First-principles data

According to DFT (r2SCAN), tetragonal Na₂TlTaO₄ (sodium thallium tantalum oxide) (No. 121) has a distance to the convex hull of 83 meV/atom, an atomization energy per atom of 5.15 eV/atom, a crystallographic density Dx of 6.21 g/cc and an energy of formation including the spin-orbit interaction of -2.185 eV/atom.
At the DFT (r2SCAN) level, hexagonal ScGa₃ intermetallic (No. 194) shows an electric field gradient (EFG) Vzz at scandium nuclei of 0.24 ×10²¹ V/m², a Sc-site field-gradient asymmetry parameter of 0.00, an absolute value of eQV_zz/h at the scandium nucleus of 1.30 MHz, a maximum scandium nuclear quadrupole resonance (NQR) frequency of 0.279 MHz, an electric field gradient (EFG) Vzz at gallium nuclei of -0.63 ×10²¹ V/m² and a Ga-site field-gradient asymmetry parameter of 0.47.
According to SevenNet-0 (machine-learned potential), rhombohedral As₃In₅NSb (No. 160) (under an applied pressure of 0.5 GPa) has a lowest zone-center optical phonon frequency (negative if imaginary) of 19.06 1/cm.
According to DFT (r2SCAN), monoclinic MgCoGa₂ intermetallic (No. 14) has a net magnetic moment μ of 0.00 μB per atom.